| formula | symmetry | case | method | result |
|---|---|---|---|---|
| MoP2 | Cmc21, No. 36 | - | DFT (LDA) | density of states within about 0.4 eV of the Fermi level 0.185 states/eV per atom |
| CoAl3 | C2/m, No. 12 | - | DFT (r2SCAN) | shear modulus 91.6 GPa; Young's modulus 223 GPa; Poisson ratio 0.22; density 4.07 g/cm³; hydrostatic bulk modulus 130 GPa; universal anisotropy index 0.09 |
| δ-GeS2 | - | H in an interstitial position (H(i)) | r²SCAN+rVV10 with HSE06 band edges | zero phonon line (hole capture at charge -1) 2.17 eV; relaxation energy (hole capture at charge -1) 0.84 eV; emission peak if radiative (hole capture at charge -1) 1.33 eV; emission width at 300 K (hole capture at charge -1) 0.52 eV |
| TlPbMnCl6 | P1, No. 1 | - | r²SCAN+U+rVV10 | effective density of valence states at 300 K 4.6e+20 per cm³; distance to the next valence band of its spin 0.20 eV; distance to the valence top of the other spin 0.21 eV |
| CdSbP | C2, No. 5 | +1% uniaxial strain parallel to [100] | DFT (LDA) | lowest optical phonon at the zone centre (negative if imaginary) 46.55 cm⁻¹ |
| Ag(HF2)2 | Fddd, No. 70 | - | hybrid DFT (HSE06) | calculated band gap 3.1 eV |
| (10-2)-oriented Na2BeGeO4 surface | P21/c, No. 14 | Na termination above O | DFT (r2SCAN) | empty surface states below conduction bottom 0.12 eV; tensile surface stress averaged over directions 0.3 N/m |
| Ca3Al2O6 | I4/mmm, No. 139 | Al monovacancy (V(Al)) | r²SCAN with HSE06 band edges | unpaired electrons (charge 0) 1; unpaired electrons (charge -1) 0.00; unpaired electrons (charge -2) 1; unpaired electrons (charge -3) 0.00 |
| La2Pd4AuAl3 | P-4m2, No. 115 | - | DFT (r2SCAN) | calculated band gap 0.0 eV |
| O3-NaCoO2 | R-3m, No. 166 | absolute temperature 600 K | r²SCAN+U | lattice thermal conductivity within one 100 nm grain (a) 18 W/(m K); lattice thermal conductivity within one 100 nm grain (b) 18 W/(m K); lattice thermal conductivity within one 100 nm grain (c) 4.9 W/(m K) |
| scheelite-type ZrGeO4 | - | +1.6% (100) biaxial strain | HSE06+BSE | binding energy of the lowest direct exciton 0.524 eV; energy of the lowest bright exciton 5.359 eV; refractive index at 589 nm with excitons 2.196 |
| GeS | Amm2, No. 38 | - | r²SCAN+rVV10 | electrons per atom (filled shells, Ge 4s) 1.8; band centre from the Fermi level (filled shells, Ge 4s) -7.42 eV; electrons per atom (filled shells, Ge 4p) 2.0; electrons per atom (filled shells, S 3p) 4.4; band centre from the Fermi level (filled shells, S 3p) -3.95 eV |
| HfPdCu | P4/nmm | - | DFT (r2SCAN) | field gradient Vzz (Hf) 5.36 ×10²¹ V/m²; field gradient's asymmetry (Hf) 0.00; quadrupole coupling size (Hf) 437 MHz; highest NQR line (Hf) 93.6 MHz; field gradient Vzz (Pd) -9.91 ×10²¹ V/m²; field gradient's asymmetry (Pd) 0.00 |
| La2Ni4InGa | P-3m1, No. 164 | - | DFT (r2SCAN) | electrons per atom (filled shells, Ga 4p) 2.4; band centre from the Fermi level (filled shells, Ga 4p) -2.77 eV |
| Ti4Nb2Ge3N3 | C2/c, No. 15 | - | DFT (r2SCAN) | formation energy -1.1 eV per atom |
| Pb3Sb2O8 | C2/m, No. 12 | biaxially strained by +3% in the (001) plane, cell otherwise fixed | rev-vdW-DF2 | electron effective mass 0.38 electron masses |